Crystal; Symmetry; Theory; Result
FePtNi2; P2/m; MACE-MPA-0 (machine-learned potential); unit cell volume (Z = 3) 150.9 Å³
hcp lithium metal; -; DFT-r2SCAN; "unit cell volume 41.98 Å³; number of atoms in the cell 2"
Al1 O6 Sc2 Y1; R-3; DFT-PBEsol; "unit cell volume (hexagonal axes) 349.9 Å³; number of formula units Z 3; volume per atom 11.66 Å³"
cobalt dicyanamide; P42/mnm; r2SCAN+rVV10; "unit cell volume 318.2 Å³; number of formula units Z 2"
Sn2CGe; R3m; DFT-PBE; "unit cell volume (hexagonal axes) 272.8 Å³; number of formula units Z 3"
Li2 Na2 P1 Rb2 Sb1; Pm; PET-MAD-S 1.6+D3(BJ) (machine-learned potential); unit cell volume (8 atoms) 243.8 Å³
Fe1 Ni1 V4; P4/mmm; DFT-PBEsol; "unit cell volume 72.27 Å³; number of atoms in the cell 6"
Ag1 Ba1 S5; C2/c; r2SCAN+rVV10; "unit cell volume (28 atoms) 676.8 Å³; volume per atom 24.17 Å³"
PtAuGa; P63/mmc; DFT-PBEsol; "unit cell volume 93.22 Å³; number of formula units Z 2"
Al4 P3 Sb1; P-43m; PET-MAD-S 1.6 (machine-learned potential); "unit cell volume 180.7 Å³; number of formula units Z 1; volume per atom 22.59 Å³"
Zr11TiO24; P1; DFT-r2SCAN; "unit cell volume (36 atoms) 408.2 Å³; volume per atom 11.34 Å³"
Ga1 In1 Na2 Te4; I-42m; r2SCAN+rVV10; "unit cell volume 474.9 Å³; number of formula units Z 2; volume per atom 29.68 Å³"
O4 Sr2 Zr1; Cmce; DFT-r2SCAN; unit cell volume (28 atoms) 431.8 Å³
Au1 In4 Sb5; R3m; vdW-DF; unit cell volume (hexagonal axes, Z = 3) 1134 Å³
As1 Se2 Tl1; P21/c; vdW-DF3-opt2; "unit cell volume 1748 Å³; number of atoms in the cell 64; volume per atom 27.31 Å³"
Y4PSe3; I4/mmm; DFT-r2SCAN; "unit cell volume 378.7 Å³; number of atoms in the cell 16; volume per atom 23.67 Å³"